Task: estimate the MACE-MPA-0 (machine-learned potential) result for Ni6Al5Ga (Cmmm, No. 65).
Answer: cell volume 289.5 Å³ and number of atoms in the cell 24

Task: estimate the PET-OMat-S (machine-learned potential) result for Sr2Pb (Fm-3m).
Answer: cell volume 531.4 Å³, number of atoms in the cell 12 and volume per atom 44.28 Å³

Q: What does DFT-r2SCAN give for ullmannite-type PdSbS?
A: The cell volume is 243.5 Å³ and the number of atoms in the cell is 12.

Task: estimate the r2SCAN+rVV10 result for K2ThS3 (C2/m, No. 12).
Answer: cell volume 686.2 Å³ and number of atoms in the cell 24

Task: estimate the r2SCAN+rVV10 result for CsNbSe2 (P63/mmc, No. 194).
Answer: cell volume (8 atoms) 200.4 Å³

Q: What does r2SCAN+U give for BaFe2O4 (Cc, No. 9)?
A: The cell volume is 1231 Å³ and the number of atoms in the cell is 84.

Task: estimate the DFT-PBEsol result for RbMnSe2 (C2/c, No. 15).
Answer: cell volume (Z = 4) 458.8 Å³ and volume per atom 28.68 Å³

Q: What does DFT-r2SCAN give for Y4Ag3Zn (P4/mmm, No. 123)?
A: The cell volume (Z = 1) is 188.1 Å³.